Computed values

We ran r2SCAN on CaFeO4 (P2/c) and found that its unit cell volume is 138.2 Å³ and its number of atoms in the cell is 12. When barium calcium oxide (BaCa₃O₄) (Pm-3m, #221) is calculated with SevenNet-0 (machine-learned potential), the conventional cell volume is 133.4 Å³ and the number of atoms in the cell is 8. We ran r2SCAN+rVV10 on Cd4TeSe3 (P-43m) and found that its conventional cell volume is 239.0 Å³ and its number of atoms in the cell is 8. We ran PBE on Al1 As2 B1 (P-4m2, #115) and found that its unit-cell volume (4 atoms) is 74.20 Å³ and its volume per atom is 18.55 Å³.